Simulation summary

r²SCAN gives PdNb₂S₅ (C2/m) an E_above_hull of 2 meV atom⁻¹, a cohesive energy (E_coh) of 5.00 eV/atom, a density of states at the Fermi level of 0.26 per eV per atom, a Sommerfeld parameter γ from the bare DOS at EF of 4.80 mJ/(mol K²) and a density of 4.88 g/cm^3. As measured, PdNb2S5 (C2/m) has a Sommerfeld coefficient of 41.752 mJ/(mol K²) (polycrystal, nominal composition, Pd content may deviate, low-temperature specific heat).

r²SCAN gives Fe₄NdB₄ (P4₂/n) an E_above_hull of 87 meV atom⁻¹, a density of states at the Fermi level of 0.42 per eV per atom, a Sommerfeld parameter γ from the bare DOS at EF of 8.91 mJ/(mol K²), a density of 6.98 g/cm^3 and a total magnetic moment without the 4f contribution of 0.00 μB per formula unit.

r²SCAN gives In₃Au₆Cu (R-3) an E_above_hull of 33 meV atom⁻¹, a cohesive energy (E_coh) of 3.31 eV/atom, a density of states at the Fermi level of 0.31 per eV per atom, a Sommerfeld parameter γ from the bare DOS at EF of 7.3 mJ/(mol K²), a density of 13.96 g/cm^3 and a SOC-corrected formation energy of -0.154 eV/atom.

r²SCAN gives Sc₆SiS₄ (Cmcm) an E_above_hull of 18 meV atom⁻¹, a cohesive energy (E_coh) of 5.42 eV/atom, a density of states at the Fermi level of 0.55 per eV per atom, a Sommerfeld parameter γ from the bare DOS at EF of 14.3 mJ/(mol K²) and a density of 3.45 g/cm^3.